Simulation summary

According to r2SCAN+rVV10, orthorhombic CH<sub>7</sub>NO [Pbca, no. 61] has an average electron effective mass of 0.87 mₑ. According to r2SCAN+rVV10, monoclinic GaCuI<sub>2</sub>Br<sub>2</sub> [C2, no. 5] has an average electron effective mass of 0.76 mₑ. According to WC, GaBN2 [P3m1] (-2% biaxial strain in the (0001) plane) has an average electron effective mass of 0.40 mₑ. At the DFT (r2SCAN) level, ScB4N5 [I-4] (remark: doubtful) shows an average electron effective mass of 0.81 mₑ.